Computed values

* Ta2NbSb [P42/mmc]: r2SCAN meta-GGA electrons per atom (filled shells, Ta 5d) 4.2, band centre from the Fermi level (filled shells, Ta 5d) -2.08 eV, electrons per atom (filled shells, Nb 4d) 4.4, band centre from the Fermi level (filled shells, Nb 4d) -2.02 eV, electrons per atom (filled shells, Sb 5s) 1.3, band centre from the Fermi level (filled shells, Sb 5s) -10.95 eV
* Ca2MgCu3 [R-3m]: r2SCAN meta-GGA electrons per atom (filled shells, Cu 3d) 9.8, band centre from the Fermi level (filled shells, Cu 3d) -2.95 eV
* Ca3NiAl3Ge2 [P-62m]: r2SCAN meta-GGA electrons per atom (filled shells, Ge 4p) 3.6, band centre from the Fermi level (filled shells, Ge 4p) -1.95 eV
* FeGa2Se4 [I-4]: r2SCAN meta-GGA electrons per atom (filled shells, Fe 3d) 6.4, band centre from the valence band top (filled shells, Fe 3d) -3.13 eV, electrons per atom (filled shells, Ga 4s) 1.0, band centre from the valence band top (filled shells, Ga 4s) -7.80 eV, electrons per atom (filled shells, Ga 4p) 1.7, electrons per atom (filled shells, Se 4p) 4.6
* Ca2Pd3AuSi4 [P-4m2]: r2SCAN meta-GGA electrons per atom (filled shells, Pd 4d) 9.3, band centre from the Fermi level (filled shells, Pd 4d) -3.81 eV, electrons per atom (filled shells, Au 5d) 9.6, band centre from the Fermi level (filled shells, Au 5d) -5.72 eV, electrons per atom (filled shells, Si 3p) 3.2, band centre from the Fermi level (filled shells, Si 3p) -3.52 eV
* Fr2NaAs [P6_3/mmc]: r2SCAN+rVV10 electrons per atom (filled shells, As 4s) 1.8, band centre from the valence band top (filled shells, As 4s) -8.58 eV, electrons per atom (filled shells, As 4p) 4.7, band centre from the valence band top (filled shells, As 4p) -0.40 eV
* C10H16Cl3N5Os [C2/c]: r2SCAN+rVV10 electrons per atom (filled shells, H 1s) 0.6, band centre from the valence band top (filled shells, H 1s) -5.38 eV, electrons per atom (filled shells, Cl 3p) 5.5, band centre from the valence band top (filled shells, Cl 3p) -2.08 eV
* manganese(II) telluride [F-43m]: r2SCAN+rVV10 electrons per atom (filled shells, Mn 3d) 5.4, band centre from the valence band top (filled shells, Mn 3d) -2.65 eV, electrons per atom (filled shells, Te 5s) 1.8, band centre from the valence band top (filled shells, Te 5s) -10.45 eV, electrons per atom (filled shells, Te 5p) 5.0, band centre from the valence band top (filled shells, Te 5p) -1.99 eV
* TlAcSnCl6 [P4_2nm]: r2SCAN+rVV10 electrons per atom (filled shells, Sn 5s) 1.9, band centre from the valence band top (filled shells, Sn 5s) -4.45 eV, electrons per atom (filled shells, Sn 5p) 1.3, electrons per atom (filled shells, Cl 3p) 5.4, band centre from the valence band top (filled shells, Cl 3p) -2.45 eV
* LaAu5Al2 [Immm]: r2SCAN meta-GGA electrons per atom (filled shells, La 5d) 2.0, band centre from the Fermi level (filled shells, La 5d) -2.70 eV, electrons per atom (filled shells, La 4f) 0.2, band centre from the Fermi level (filled shells, La 4f) -2.07 eV, electrons per atom (filled shells, Au 5d) 9.6, band centre from the Fermi level (filled shells, Au 5d) -4.92 eV
* Er2SiO4Se [Pbcm]: r2SCAN meta-GGA electrons per atom (filled shells, Se 4p) 4.8, band centre from the valence band top (filled shells, Se 4p) -1.90 eV
* TiTaSnC [P-6m2]: r2SCAN meta-GGA electrons per atom (filled shells, Ti 3d) 2.9, band centre from the Fermi level (filled shells, Ti 3d) -2.73 eV, electrons per atom (filled shells, Ta 5d) 4.0, band centre from the Fermi level (filled shells, Ta 5d) -3.57 eV, electrons per atom (filled shells, Sn 5s) 1.4, band centre from the Fermi level (filled shells, Sn 5s) -8.16 eV
* Cu2PdAlSe4 [I-42m]: r2SCAN meta-GGA electrons per atom (filled shells, Cu 3d) 9.6, band centre from the Fermi level (filled shells, Cu 3d) -2.41 eV, electrons per atom (filled shells, Pd 4d) 9.0, band centre from the Fermi level (filled shells, Pd 4d) -2.54 eV, electrons per atom (filled shells, Al 3p) 1.7, electrons per atom (filled shells, Se 4p) 4.6
* Mn4Fe3Ga2 [P-1]: r2SCAN meta-GGA electrons per atom (filled shells, Ga 4p) 2.9, band centre from the Fermi level (filled shells, Ga 4p) -3.55 eV
* Cs2Pt3USe6 [Fmmm]: r2SCAN+rVV10 electrons per atom (filled shells, Cs 5p) 6.0, band centre from the valence band top (filled shells, Cs 5p) -8.80 eV, electrons per atom (filled shells, Pt 5d) 8.7, band centre from the valence band top (filled shells, Pt 5d) -2.97 eV, electrons per atom (filled shells, U 6d) 2.5, electrons per atom (filled shells, U 5f) 2.9
* BaCu5Ga2 [Immm]: r2SCAN meta-GGA electrons per atom (filled shells, Ga 4p) 2.8, band centre from the Fermi level (filled shells, Ga 4p) -2.57 eV